Computed values

When TlInAs2 in P4/mmm is calculated with PET-MAD-S 1.6 (machine-learned potential), the volume of the unit cell is 102.1 Å³ and the number of formula units Z is 1.

When VTa$_3$CN$_3$ in P3m1 is calculated with SevenNet-l3i5 (machine-learned potential), the volume of the conventional unit cell (8 atoms) is 84.38 Å³ and the volume per atom is 10.55 Å³.

We ran DFT (PBE) on Mg5CdO6 in C2/m and found that its cell volume V is 247.9 Å³ and its number of atoms in the cell is 24.

When Rb2Cd2O3 in P21/c is calculated with r²SCAN+rVV10, the cell volume V is 266.8 Å³ and the number of atoms in the cell is 14.

When Ta4Nb3 in R-3m is calculated with DFT (LDA), the cell volume V (hexagonal axes) is 362.1 Å³ and the number of atoms in the cell is 21.

When CdPb$_4$Te$_5$ (cadmium lead telluride) in I4/mmm is calculated with GFN1-xTB (tight binding), the volume of the unit cell is 600.7 Å³, the number of atoms in the cell is 20 and the volume per atom is 30.04 Å³.

When Cs2KTlCl6 in Fm-3m is calculated with DFT (PBEsol), the cell volume (Z = 4) is 1327 Å³ and the volume per atom is 33.18 Å³.

When CaVO$_2$ (calcium vanadium oxide) in R$\bar{3}$m is calculated with CHGNet 0.3.0 (machine-learned potential) (remark: not the ground state), the unit-cell volume (hexagonal axes, 12 atoms) is 149.3 Å³.

When SnHf$_2$SiO$_8$ in Immm is calculated with DFT (LDA), the volume of the conventional unit cell is 259.2 Å³ and the number of atoms in the cell is 24.

When V$_2$TiS$_4$Se$_2$ in P3m1 is calculated with r²SCAN+rVV10, the conventional cell volume (9 atoms) is 177.7 Å³.

We ran r²SCAN+rVV10 on PbThI$_6$ (lead thorium iodide) in P2$_1$/m and found that its unit-cell volume is 617.3 Å³ and its number of formula units Z is 2.

We ran rVV10 on intermetallic CuAg$_2$Sn in Fm$\bar{3}$m and found that its volume of the unit cell is 292.4 Å³ and its number of formula units Z is 4.